orthorhombic Gd2B3C2 [Cmmm, orthorhombic]
functional: r2SCAN
minimum B–C interatomic distance: 1.43 Å
minimum Gd–C interatomic distance: 2.56 Å

monoclinic K3Ce2ZrSe6 [C2/m, monoclinic]
functional: r2SCAN+rVV10
minimum Zr–Se interatomic distance: 2.76 Å
minimum Ce–Se interatomic distance: 2.95 Å
minimum K–Se interatomic distance: 3.22 Å

monoclinic Ag2In2GeS6 [Cc, monoclinic]
functional: r2SCAN
minimum Ge–S interatomic distance: 2.20 Å
minimum In–S interatomic distance: 2.48 Å
minimum Ag–S interatomic distance: 2.56 Å

trigonal CdZnTe2 [P3m1, trigonal]
functional: r2SCAN+rVV10
minimum Zn–Te interatomic distance: 2.64 Å
minimum Cd–Te interatomic distance: 2.79 Å

YbCuAl2 [R-3m]
functional: r2SCAN
minimum Cu–Al interatomic distance: 2.52 Å
minimum Yb–Cu interatomic distance: 3.13 Å
minimum Yb–Al interatomic distance: 3.15 Å

cubic Cr3GaC [Pm-3m, cubic]
functional: r2SCAN
minimum Cr–C interatomic distance: 1.98 Å
minimum Cr–Ga interatomic distance: 2.79 Å

NaTaCl6 [P21/c]
functional: r2SCAN+rVV10
minimum Ta–Cl interatomic distance: 2.27 Å
minimum Na–Cl interatomic distance: 2.75 Å

rhombohedral Ca4Ag3 [R-3m, rhombohedral]
functional: r2SCAN
minimum Ca–Ag interatomic distance: 3.15 Å

monoclinic RbK3Au2Sb2 [Pm, monoclinic]
functional: r2SCAN+rVV10
minimum Au–Sb interatomic distance: 2.65 Å
minimum K–Au interatomic distance: 3.53 Å
minimum K–Sb interatomic distance: 3.53 Å
minimum Rb–K interatomic distance: 3.56 Å

triclinic C18H18CoN4O6 [P-1, triclinic]
functional: r2SCAN+rVV10
minimum H–O interatomic distance: 0.97 Å
minimum N–H interatomic distance: 1.02 Å
minimum H–C interatomic distance: 1.08 Å
minimum C–O interatomic distance: 1.26 Å
minimum N–C interatomic distance: 1.32 Å
minimum Co–O interatomic distance: 2.07 Å

ScNiCu2 [I4/mmm]
functional: r2SCAN
minimum Cu–Cu interatomic distance: 2.57 Å
minimum Sc–Ni interatomic distance: 2.57 Å

tetragonal Ni5GeS2 [I4/mmm, tetragonal]
functional: r2SCAN+rVV10
minimum Ni–S interatomic distance: 2.19 Å
minimum Ni–Ge interatomic distance: 2.50 Å
minimum Ni–Ni interatomic distance: 2.50 Å

orthorhombic Sr2LaInSe5 [Cmc21, orthorhombic]
functional: r2SCAN+rVV10
minimum In–Se interatomic distance: 2.52 Å
minimum La–Se interatomic distance: 2.90 Å
minimum Sr–Se interatomic distance: 3.17 Å

orthorhombic CaGdCuSe2S [Cmcm, orthorhombic]
functional: r2SCAN
minimum Cu–S interatomic distance: 2.38 Å
minimum Cu–Se interatomic distance: 2.45 Å
minimum Gd–S interatomic distance: 2.81 Å
minimum Ca–S interatomic distance: 2.90 Å

orthorhombic NiCu3 [Pmmn, orthorhombic]
functional: r2SCAN
minimum Cu–Cu interatomic distance: 2.48 Å
minimum Ni–Cu interatomic distance: 2.49 Å

Co2Ni3Pt4 [C2/m]
functional: r2SCAN
minimum Co–Co interatomic distance: 2.41 Å
minimum Co–Ni interatomic distance: 2.53 Å
minimum Co–Pt interatomic distance: 2.56 Å
minimum Ni–Pt interatomic distance: 2.56 Å